Calculated properties

[DFT (r2SCAN)] Sc6TeO12 (space group R-3, #148): shear modulus of elasticity = 85.0 GPa, Young's modulus (Y) = 220 GPa, lateral contraction ratio ν = 0.29, ρ = 4.53 g/cm³, bulk modulus of elasticity = 178 GPa, universal anisotropy index A^U = 0.50
[DFT (r2SCAN)] BaCu2BSe4 (space group I-42m, #121): shear modulus of elasticity = 23.7 GPa, Young's modulus (Y) = 62.9 GPa, lateral contraction ratio ν = 0.33, ρ = 5.68 g/cm³, bulk modulus of elasticity = 58.8 GPa, universal anisotropy index A^U = 0.65
[r²SCAN+rVV10] LaHO (space group P4/nmm, #129): shear modulus of elasticity = 54 GPa, Young's modulus (Y) = 139 GPa
[DFT (r2SCAN)] Ba8Al10O5(BO3)12 (space group P-1, #2): shear modulus of elasticity = 37.2 GPa, Young's modulus (Y) = 95.4 GPa, lateral contraction ratio ν = 0.28, ρ = 3.85 g/cm³, bulk modulus of elasticity = 72.3 GPa, universal anisotropy index A^U = 0.69